Computed values

- Mg30MnFeO32 [P4/mmm]: r²SCAN+U electron effective mass 13.00 m0
- monoclinic Na2KPOS3 [Cm, No. 8]: PBEsol (remark: doubtful) electron effective mass 0.37 m0
- triclinic C16H12O5 [P-1, No. 2]: r²SCAN+rVV10 electron effective mass 3.10 m0
- triclinic C11H15N3O4S [P-1, No. 2]: r²SCAN+rVV10 electron effective mass 8.60 m0
- monoclinic LaC2AtO6 [C2/c, No. 15]: r2SCAN electron effective mass 5.40 m0
- tetragonal CsLuB4H16 [I4_1/a, No. 88]: r2SCAN electron effective mass 1.90 m0
- In3UI2Cl6 [C2/m]: r²SCAN+U electron effective mass 0.63 m0
- triclinic Zn4CdBeS2TeSe3 [P1, No. 1]: PBEsol electron effective mass 0.13 m0
- Cs4La3YO8 [R-3m]: r2SCAN electron effective mass 0.57 m0
- rhombohedral CdSiF6 [R-3, No. 148]: HSE03 electron effective mass 0.61 m0
- Ag2CdZn3Ga2S8 [P1]: r2SCAN electron effective mass 0.20 m0
- monoclinic Nb7LaO12 [P2_1/c, No. 14]: r2SCAN electron effective mass 3.00 m0
- orthorhombic C20H30Br2Th [Fmm2, No. 42]: r²SCAN+rVV10 electron effective mass 41.00 m0